[DFT-r2SCAN] Zr4SnC2P (P-6m2): wavelength of the dip in reflectivity = 390 nm, reflectivity at the dip wavelength = 40 %
[DFT-r2SCAN] ScMgCu4 (F-43m): wavelength of the dip in reflectivity = 490 nm, reflectivity at the dip wavelength = 52 %
[DFT-r2SCAN] YAg2Al3 (P6/mmm): wavelength of the dip in reflectivity = 400 nm, reflectivity at the dip wavelength = 55 %
[DFT-r2SCAN] LaScZn2Ga2 (P-3m1): wavelength of the dip in reflectivity = 410 nm, reflectivity at the dip wavelength = 43 %
[DFT-r2SCAN] Sc3RuCu2 (P4/mmm): wavelength of the dip in reflectivity = 410 nm, reflectivity at the dip wavelength = 33 %
[DFT-r2SCAN] Sr2Mg3AgSn4 (P-4m2): wavelength of the dip in reflectivity = 610 nm, reflectivity at the dip wavelength = 41 %
[DFT-r2SCAN] Y2ZrCu4Si4 (Immm): wavelength of the dip in reflectivity = 720 nm, reflectivity at the dip wavelength = 46 %
[DFT-r2SCAN] TaNiPd (Cmcm): wavelength of the dip in reflectivity = 410 nm, reflectivity at the dip wavelength = 51 %
[DFT-r2SCAN] B2 LaMg (Pm-3m): wavelength of the dip in reflectivity = 520 nm, reflectivity at the dip wavelength = 54 %
[DFT-r2SCAN] ScPt2 (Pnma): wavelength of the dip in reflectivity = 420 nm, reflectivity at the dip wavelength = 46 %
[DFT-r2SCAN] Mg3NiAl3Si2 (P-62m): wavelength of the dip in reflectivity = 520 nm, reflectivity at the dip wavelength = 55 %
[DFT-r2SCAN] TiNbVMo (F-43m): wavelength of the dip in reflectivity = 620 nm, reflectivity at the dip wavelength = 52 %
[DFT-r2SCAN] Li2AgGe (R-3m): wavelength of the dip in reflectivity = 460 nm, reflectivity at the dip wavelength = 26 %
[DFT-r2SCAN] Li2SrZn2Ge2 (R-3m): wavelength of the dip in reflectivity = 440 nm, reflectivity at the dip wavelength = 40 %
[DFT-r2SCAN] Ba6Ir2Au (P-31m): wavelength of the dip in reflectivity = 580 nm, reflectivity at the dip wavelength = 34 %
[DFT-r2SCAN] Mg2AgSn (P21/m): wavelength of the dip in reflectivity = 540 nm, reflectivity at the dip wavelength = 61 %